First-principles data

compound; space group; theory; result
rhombohedral ordered PmMg₁.₅Hg₁.₅; #160; r2SCAN; volume of the unit cell (hexagonal axes, 24 atoms) 573.4 Å³
monoclinic CaGe₂AsP; #10; LDA; "volume of the unit cell 204.7 Å³; number of formula units Z 2"